Simulation summary

crystal, symmetry, case, theory, result
In3SbP2As2, #38, cell parameters taken from In3GaP2As2, PET-MAD-S 1.6 (machine-learned potential), lowest optical phonon at the zone centre (negative if imaginary) 17.44 cm⁻¹
K2Ca2BiAs (potassium calcium bismuth arsenide), #99, "+1.5% biaxial strain in (001), no Poisson relaxation", PBEsol, lowest optical phonon at the zone centre (negative if imaginary) 38.76 cm⁻¹
RbK2InCl4, P2/m, -1.5% biaxial strain in the (001) plane, PBEsol, lowest optical phonon at the zone centre (negative if imaginary) 37.81 cm⁻¹; mean electronic relative permittivity 2.949; long-wavelength refractive index (mean over directions) 1.717
Ga5AlP4Bi2, #25, -, PET-OMat-S (machine-learned potential), lowest optical phonon at the zone centre (negative if imaginary) 36.75 cm⁻¹; mean lattice thermal conductivity at 300 K 6.153 W/(m K); mean lattice thermal conductivity at 300 K with a single isotope of each element 6.202 W/(m K)
Mo2Cr3Fe, R-3m, -3% uniaxial strain along [11-20], HSE06, lowest optical phonon at the zone centre (negative if imaginary) 94.47 cm⁻¹
SnSi4GeC4, #8, -, PET-OMat-S (machine-learned potential), lowest optical phonon at the zone centre (negative if imaginary) 107.1 cm⁻¹
Y2C electride, R-3m, -0.8% biaxial strain in the (0001) plane, LDA, lowest optical phonon at the zone centre (negative if imaginary) 139.6 cm⁻¹
hexagonal diamond silicon, #194, -, PBEsol, lowest optical phonon at the zone centre (negative if imaginary) 93.18 cm⁻¹
Cd2HgSeTe2, #156, -, Stillinger-Weber (force field), lowest optical phonon at the zone centre (negative if imaginary) 40.25 cm⁻¹
NaRhS2 (sodium rhodium sulfide), #164, under uniaxial strain of +2% in the [11-20] direction, PBEsol, lowest optical phonon at the zone centre (negative if imaginary) 121.3 cm⁻¹
LiMnCl6 (lithium manganese chloride), #12, -, r²SCAN+rVV10, lowest optical phonon at the zone centre (negative if imaginary) 15.26 cm⁻¹
H5NI2, Imm2, -, HSE06+D3, lowest optical phonon at the zone centre (negative if imaginary) 50.25 cm⁻¹
Li2TeIBr5, #8, -, r²SCAN+D3(BJ), lowest optical phonon at the zone centre (negative if imaginary) 59.44 cm⁻¹
BeHg3Te4 (beryllium mercury telluride), #121, -, HSE06, lowest optical phonon at the zone centre (negative if imaginary) 26.86 cm⁻¹
Hf-V-Co compound Hf2V3Co, #166, under uniaxial strain of -2% in the [11-20] direction, r2SCAN, lowest optical phonon at the zone centre (negative if imaginary) 105.4 cm⁻¹
Al4Sb3As, R-3m, at 1.5 GPa, r2SCAN, lowest optical phonon at the zone centre (negative if imaginary) 60.93 cm⁻¹
La-Rh-Ga compound LaRhGa3, #107, cell parameters taken from LaRhSi3, r2SCAN, lowest optical phonon at the zone centre (negative if imaginary) 62.44 cm⁻¹
YW2Si2C, P4/mmm, -, PBEsol, lowest optical phonon at the zone centre (negative if imaginary) 112.5 cm⁻¹; resistivity from phonons at 300 K (in the basal plane) 39.05 μΩ cm; resistivity from phonons at 300 K (along c) 44.11 μΩ cm; electron-phonon coupling constant λ 0.695; electrons' mean free path at 300 K 4.017 nm
calcium hexafluorosilicate, #225, -, AM05, lowest optical phonon at the zone centre (negative if imaginary) 14.98 cm⁻¹; mean electronic relative permittivity 1.832; long-wavelength refractive index (mean over directions) 1.354; birefringence (extraordinary less ordinary index) 0.000
Sr2CaAu3Si6 (strontium calcium gold silicide), #12, cell parameters taken from Sr2CaPd3Si6, PBEsol, lowest optical phonon at the zone centre (negative if imaginary) 53.49 cm⁻¹
Ag2PbBr4 (silver lead bromide), #12, (010) in-plane biaxial strain of -0.75%, MACE-MPA-0 (machine-learned potential), lowest optical phonon at the zone centre (negative if imaginary) 16.16 cm⁻¹
BaLaAgS3 (barium lanthanum silver sulfide), #63, -, MACE-MPA-0 (machine-learned potential), lowest optical phonon at the zone centre (negative if imaginary) 42.60 cm⁻¹
GaHfZr2N4 (gallium hafnium zirconium nitride), #10, -, HSE06, lowest optical phonon at the zone centre (negative if imaginary) 97.05 cm⁻¹
Ca2SF2, #164, sheared by +1.5% between the [0001] and [1-100] axes, PBEsol, lowest optical phonon at the zone centre (negative if imaginary) 153.0 cm⁻¹; mean electronic relative permittivity 3.450; long-wavelength refractive index (mean over directions) 1.857